Formula	Space group	Method	Permittivity at 633 nm (ε1)	Permittivity at 633 nm (ε2)
Rh6SmGe4	No. 187	r²SCAN	1.2	22